Calculations on rhombohedral Cd2Sb2Se3S2 in R3m with r²SCAN+rVV10 yield a formation energy per atom of -0.38 eV atom⁻¹.
Calculations on Ba2MnV2O8(OH) in P21/m with r²SCAN+U yield a formation energy per atom of -2.64 eV atom⁻¹.
Calculations on monoclinic NiZrSc3 in C2/m with DFT (r2SCAN) yield a formation energy per atom of -0.14 eV atom⁻¹.
Calculations on rhombohedral In2CeTlBr6 in R3 with r²SCAN+U yield a formation energy per atom of -1.37 eV atom⁻¹.
With DFT (r2SCAN), we obtain for cubic CoZn3S4 in P-43m a formation energy per atom of -0.85 eV atom⁻¹.
Calculations on orthorhombic Sn13C in Imm2 with DFT (r2SCAN) yield a formation energy per atom of 0.22 eV atom⁻¹.
Calculations on tetragonal TiHfN in P4/nmm with BEEF-vdW yield a formation energy per atom of -1.18 eV atom⁻¹.
With DFT (r2SCAN), we obtain for cubic Al2Ti6C in Fm-3m a formation energy per atom of -0.45 eV atom⁻¹.
Calculations on monoclinic Zn8AuCd3Ca4 in Cm with AM05 (remark: doubtful: it includes the strain energy of another functional's geometry) yield a formation energy per atom of -0.22 eV atom⁻¹.
Calculations on MoAuGeP3 in R3m with r²SCAN+rVV10 yield a formation energy per atom of -0.23 eV atom⁻¹.
Calculations on SnH5C2PO3 in Cc with r²SCAN+rVV10 yield a formation energy per atom of -0.95 eV atom⁻¹.
With hybrid DFT (HSE06), we obtain for Pb2C in I-4m2 a formation energy per atom of 1.15 eV atom⁻¹.